With DFT (r2SCAN), we obtain for rhombohedral Ti<sub>2</sub>SiC<sub>3</sub> (#160) a volume of the conventional unit cell (hexagonal axes, 36 atoms) of 372.2 Å³.
Calculations on monoclinic Hg<sub>2</sub>Sn<sub>2</sub>AsSb<sub>3</sub> (#5) with DFT-PBEsol yield a unit cell volume of 523.7 Å³ and a number of formula units Z of 2.
Calculations on rhombohedral MnTcO<sub>3</sub> (#161) with PBE+U yield a unit cell volume (hexagonal axes) of 339.0 Å³, a number of formula units Z of 6 and a volume per atom of 11.30 Å³.
With MACE-MPA-0 (machine-learned potential), we obtain for rhombohedral CsFeF<sub>6</sub> (#166) (remark: doubtful: it relaxed to a cell whose proportions differ from the given one's by over 8%) a cell volume V (hexagonal axes) of 469.7 Å³ and a number of atoms in the cell of 24.
Calculations on trigonal La<sub>10</sub>Pb<sub>3</sub>I<sub>4</sub> (#157) with DFT (r2SCAN) yield a unit cell volume (17 atoms) of 562.0 Å³.
Calculations on monoclinic K<sub>2</sub>Mn<sub>3</sub>S<sub>4</sub> (#8) with DFT (r2SCAN) yield a unit cell volume (Z = 2) of 412.6 Å³ and a volume per atom of 22.92 Å³.
Calculations on cubic Ba<sub>2</sub>BiTaO<sub>6</sub> with DFT-PBEsol yield a unit cell volume (40 atoms) of 632.4 Å³.
With hybrid DFT (HSE06), we obtain for tetragonal IrNiSn<sub>4</sub> (#123) a unit cell volume of 123.2 Å³ and a number of formula units Z of 1.
Calculations on zinc blende ZnS (#216) with DFT (LDA) yield a unit-cell volume (Z = 4) of 152.3 Å³ and a volume per atom of 19.04 Å³.
With DFT-PBEsol, we obtain for monoclinic InGaAlN<sub>3</sub> (#8) a volume of the conventional unit cell (Z = 2) of 147.1 Å³.
Calculations on orthorhombic Zr<sub>3</sub>NbTi<sub>2</sub>Ge<sub>4</sub> (#38) with DFT (r2SCAN) yield a unit cell volume (20 atoms) of 358.0 Å³.
With PET-MAD-S 1.6 (machine-learned potential), we obtain for full-Heusler MgPd<sub>2</sub>Sb a unit cell volume (16 atoms) of 275.9 Å³.
Calculations on trigonal TbAlGeTe (#156) with DFT (r2SCAN) yield a unit-cell volume of 106.3 Å³ and a number of formula units Z of 1.
With DFT (r2SCAN), we obtain for monoclinic TaNbSe<sub>5</sub> (#6) a cell volume V of 199.0 Å³, a number of formula units Z of 1 and a volume per atom of 28.43 Å³.
Calculations on orthorhombic Ge<sub>7</sub>C (#25) with DFT (LDA) yield a cell volume (8 atoms) of 150.6 Å³.
With DFT (r2SCAN), we obtain for orthorhombic LaRh<sub>2</sub>B<sub>2</sub> (#70) a volume of the conventional unit cell of 604.0 Å³, a number of formula units Z of 8 and a volume per atom of 15.10 Å³.